compound; symmetry; case; theory; remark; result
ordered Cd0.5Zn0.5S; Pmc21; Cd interstitial (Cd_i); r2SCAN with HSE06 band edges; further charges may be stable; "(2+/+) defect level above the top of the valence band 1.90 eV; (2+/+) defect level below the bottom of the conduction band 0.71 eV; (+/0) defect level above the top of the valence band 2.06 eV; donor ionization energy (+/0) 0.56 eV"
monoclinic hafnium oxide; -; As on the O site (As_O), site 4e at 0.43 0.17 0.66; HSE; further charges may be stable; "(3+/+) defect level above the top of the valence band 2.67 eV; (3+/+) defect level below the bottom of the conduction band 3.05 eV; (+/−) defect level above the top of the valence band 3.55 eV; (+/−) defect level below the bottom of the conduction band 2.16 eV"
Ba2MgC6O6N6; R-3; Ba-on-Mg antisite defect (Ba_Mg); r2SCAN with HSE06 band edges; -; "(+/0) defect level above the top of the valence band 0.71 eV; donor ionization energy (+/0) 4.98 eV"
ErPO4; I41/amd; interstitial H; r2SCAN with HSE06 band edges; "further charges may be stable; 4f levels left out"; "(+/−) defect level above the top of the valence band 4.91 eV; (+/−) defect level below the bottom of the conduction band 3.18 eV"
copper selenophosphate; I-42m; Cu vacancy defect (Vac_Cu), site 2a at 0 0 0; HSE; -; "acceptor ionization energy (0/−) 0.03 eV; (0/−) defect level below the bottom of the conduction band 0.92 eV"
barium gold oxide BaAu2O4; I41/a; La on the Ba site (La_Ba); DD-RSH-CAM; further charges may be stable; "(+/0) defect level above the top of the valence band 3.09 eV; donor ionization energy (+/0) 0.98 eV"
Y4Ti3GeO14; R-3m; N on the O site (N_O), site 18h at 0.14 0.86 0.69; DD-RSH-CAM; -; "(3+/2+) defect level above the top of the valence band 2.49 eV; (3+/2+) defect level below the bottom of the conduction band 3.21 eV"
barium mercury selenide BaHgSe2; Pmc21; Se vacancy defect (Vac_Se), site 2a at 0 0.23 0.62; DD-RSH-CAM; further charges may be stable; "(2+/0) defect level above the top of the valence band 1.34 eV; (2+/0) defect level below the bottom of the conduction band 0.57 eV; (0/2−) defect level above the top of the valence band 1.42 eV; (0/2−) defect level below the bottom of the conduction band 0.48 eV"